| formula | symmetry | theory | result |
|---|---|---|---|
| Be₂Cd₃Se₅ | R3m, rhombohedral | r2SCAN | unit cell volume (hexagonal axes, 30 atoms) 719.4 Å³ |
| V₆IrSi | Pm3̄, cubic | r2SCAN | volume of the conventional unit cell (Z = 1) 105.1 Å³; volume per atom 13.14 Å³ |